Computed values

When Br₃PSr₃ (I4₁32, #214) (300 K) is calculated with r²SCAN+rVV10, the isotopically pure κph is 1.5 W/mK, the CV per unit volume is 1.18 MJ/(m³ K), the heat-capacity-weighted phonon–phonon linewidth in per cent of frequency is 1.4 and the 100 × F_cubic/F_harmonic at classical thermal displacements is 22.